{"compound": "Sn₂Sb₂Te₅", "space_group": "Cm", "method": "PET-MAD-S 1.6 (machine-learned potential)", "unit cell volume (Z = 2) [Å³]": 611.2}
{"compound": "Mn₄NO", "space_group": "I4₁md", "method": "PET-OMat-S (machine-learned potential)", "remark": "not the ground state; doubtful: it relaxed to a cell whose proportions differ from the given one's by over 8%", "unit cell volume [Å³]": 348.9, "number of atoms in the cell": 24, "volume per atom [Å³]": 14.54}
{"compound": "Cu₃AsTe₂Se₂", "space_group": "C2", "method": "HSE06", "unit cell volume [Å³]": 384.9, "number of formula units Z": 2}
{"compound": "CaIn₂Sn", "space_group": "P4/mmm", "method": "r²SCAN", "unit cell volume [Å³]": 104.3, "number of formula units Z": 1, "volume per atom [Å³]": 26.07}
{"compound": "GeSi₃O₈", "space_group": "C2/m", "method": "PET-OMat-S (machine-learned potential)", "unit cell volume (24 atoms) [Å³]": 202.8}
{"compound": "Bi₆TaO₁₂", "space_group": "R3̄", "method": "r²SCAN+rVV10", "unit cell volume (hexagonal axes) [Å³]": 858.4, "number of formula units Z": 3}
{"compound": "LiPd7", "space_group": "Fm-3m", "method": "PBEsol", "unit cell volume (32 atoms) [Å³]": 455.7}
{"compound": "U₂Ga₃Al", "space_group": "P6₃/mmc", "method": "r²SCAN", "unit cell volume [Å³]": 229.2, "number of formula units Z": 2}
{"compound": "dititanium carbide", "space_group": "R3̄m", "method": "PET-MAD-S 1.6 (machine-learned potential)", "unit cell volume (hexagonal axes, 9 atoms) [Å³]": 119.3}
{"compound": "YSc2N3", "space_group": "I4/mmm", "method": "LAK", "unit cell volume [Å³]": 155.0, "number of atoms in the cell": 12, "volume per atom [Å³]": 12.91}
{"compound": "HfZr₃Se₈", "space_group": "Amm2", "method": "SevenNet-l3i5 (machine-learned potential)", "remark": "doubtful: it relaxed to a cell whose proportions differ from the given one's by over 8%", "unit cell volume [Å³]": 578.0, "number of formula units Z": 2}
{"compound": "CuCdNp2O8", "space_group": "Cmmm", "method": "r²SCAN", "unit cell volume (Z = 2) [Å³]": 312.0}
{"compound": "NaLiNb₂O₆", "space_group": "R3", "method": "MACE-MPA-0 (machine-learned potential)", "unit cell volume (hexagonal axes, 30 atoms) [Å³]": 359.7}
{"compound": "WMoSe4", "space_group": "C2/m", "method": "PET-OMat-S+D3(BJ) (machine-learned potential)", "unit cell volume [Å³]": 477.1, "number of formula units Z": 4, "volume per atom [Å³]": 19.88}
{"compound": "SrNaN", "space_group": "Cmcm", "method": "PBEsol", "unit cell volume [Å³]": 211.4, "number of formula units Z": 4, "volume per atom [Å³]": 17.62}
{"compound": "Mg2ZnS2Te", "space_group": "P3m1", "method": "PBEsol", "unit cell volume (6 atoms) [Å³]": 116.0}
{"compound": "NbMoSe₃Te", "space_group": "P3m1", "method": "r²SCAN+D3(BJ)", "unit cell volume (Z = 1) [Å³]": 134.7}
{"compound": "Li₂Ge", "space_group": "P3̄m1", "method": "PBEsol", "unit cell volume [Å³]": 43.98, "number of formula units Z": 1}
{"compound": "Zr₂Rh₆B", "space_group": "Fm3̄m", "method": "HISS", "unit cell volume (36 atoms) [Å³]": 503.6}
{"compound": "NbIr", "space_group": "Pmma", "method": "r²SCAN", "unit cell volume [Å³]": 190.3, "number of atoms in the cell": 12, "volume per atom [Å³]": 15.86}
{"compound": "lacunar spinel GaV₄Se₈", "space_group": "F4̄3m", "method": "PBEsol", "unit cell volume (Z = 4) [Å³]": 1015}
{"compound": "Y₂CF₂", "space_group": "R3̄m", "method": "vdW-DF3-opt2", "unit cell volume (hexagonal axes) [Å³]": 237.6, "number of formula units Z": 3}
{"compound": "LaAuZn₂Sn", "space_group": "Imm2", "method": "r²SCAN", "unit cell volume [Å³]": 218.4, "number of atoms in the cell": 10}
{"compound": "CsSbAsF7", "space_group": "P1", "method": "r²SCAN", "unit cell volume (10 atoms) [Å³]": 186.3}
{"compound": "Co", "space_group": "Fm-3m", "method": "LDA", "unit cell volume [Å³]": 40.52, "number of atoms in the cell": 4}
{"compound": "La₂Si₃O₉", "space_group": "P6₃/m", "method": "MACE-MPA-0 (machine-learned potential)", "unit cell volume [Å³]": 415.8, "number of atoms in the cell": 28}
{"compound": "InGaTe₂", "space_group": "P6₃mc", "method": "HSE06+D3", "unit cell volume [Å³]": 249.6, "number of formula units Z": 2}
{"compound": "BiPt2Te3", "space_group": "P-3m1", "method": "r²SCAN", "unit cell volume [Å³]": 312.5, "number of formula units Z": 2}
{"compound": "IrBiO4", "space_group": "P21/c", "method": "PBEsol", "unit cell volume (24 atoms) [Å³]": 299.7}
{"compound": "V₂Si", "space_group": "I4/mcm", "method": "PET-OMat-S (machine-learned potential)", "unit cell volume (Z = 4) [Å³]": 160.6}
{"compound": "Ti₂In", "space_group": "I4/mmm", "method": "PET-OMAD-S (machine-learned potential)", "unit cell volume (Z = 2) [Å³]": 108.8, "volume per atom [Å³]": 18.14}
{"compound": "Li2Ti3Sb2Te2", "space_group": "P-3m1", "method": "r²SCAN", "unit cell volume [Å³]": 204.1, "number of formula units Z": 1, "volume per atom [Å³]": 22.68}